DFT results

formula, symmetry, system, theory, remark, result
rhombohedral TaS2H, "R3m, #160", -, SCAN, -, hole effective mass (harmonic mean over directions) 0.797 mₑ
Cs2NH5, Cm, -, r2SCAN, -, hole effective mass (harmonic mean over directions) 1.284 mₑ; Hill-averaged shear modulus G_H 3.51 GPa; Hill-averaged Young's modulus 9.35 GPa; isotropic Poisson ratio (VRH) 0.331; polycrystalline longitudinal sound velocity 2.204 km/s; transverse wave speed c_T in a polycrystalline solid 1.107 km/s
rocksaline MgMoN2, -, -, PBEsol, -, hole effective mass (harmonic mean over directions) 0.408 mₑ
rhombohedral ordered Sb2S0.5Se1.5Te, "R3m, #160", (0001)-plane biaxial strain: -3%, r²SCAN+rVV10, -, hole effective mass (harmonic mean over directions) 3.064 mₑ
Sr2Al3GaSe8, Pm, on the lattice of Ba2Al3GaSe8, vdW-DF-C09, -, hole effective mass (harmonic mean over directions) 0.732 mₑ
rhombohedral TlTaF6, "R-3m, #166", -, TASK, -, hole effective mass (harmonic mean over directions) 1.646 mₑ
Y3TaO7, Cmcm, +6.75% shear strain between [001] and [100], r2SCAN, -, hole effective mass (harmonic mean over directions) 1.873 mₑ; total energy per atom referenced to zero strain 19.28 meV per atom; shear stress τ 6.924 GPa
trigonal Ca2TeCl2, "P-3m1, #164", -, WC, doubtful, hole effective mass (harmonic mean over directions) 0.588 mₑ
tetragonal TiSi4C5, "I-4m2, #119", -, GFN1-xTB (tight binding), -, hole effective mass (harmonic mean over directions) 1.066 mₑ
KLuTe2, R-3m, -, r2SCAN, -, hole effective mass (harmonic mean over directions) 0.333 mₑ
monoclinic KMgCuSe2, "P2/c, #13", cell parameters taken from KMgCuS2, PBEsol, doubtful, hole effective mass (harmonic mean over directions) 0.948 mₑ
monoclinic Ga2AlAsSe3, "Cm, #8", -, PBEsol, -, hole effective mass (harmonic mean over directions) 0.674 mₑ